Simulation summary

Q: What does DFT-r2SCAN give for LaCu3 (Pmmn)?
A: The ρλ along the worst axis is 31.4 ×10⁻¹⁶ Ω m².